{"compound": "orthorhombic Mg2ZnReN4", "space_group": "Pmn2_1", "method": "r2SCAN meta-GGA", "calculated bandgap energy [eV]": 0.31}
{"compound": "Sr(SCN)2", "space_group": "C2/m", "method": "r2SCAN meta-GGA", "decomposition energy ΔEd (compound minus competing phases) [meV/atom]": 185}
{"compound": "Zn4Se3S", "space_group": "P-43m", "method": "PET-OMAD-S (machine-learned potential)", "enthalpy of formation [eV per atom]": -0.71}
{"compound": "tetragonal antimonyl bromide", "space_group": "P4/nmm", "method": "HSE06 hybrid DFT", "calculated minimum direct energy gap [eV]": 2.85}